Computed values

r2SCAN+rVV10 predicts that Im-3m Cr(110) on P-3m1 NiTe2(0001) has a work of separation of 2.25 J/m², a shortest distance across of 2.61 Å and a contact potential of -0.07 eV. RPBE predicts that the (110) surface of Pd2B (space group Pnnm) has an adsorption energy of N by RPBE of 0.84 eV.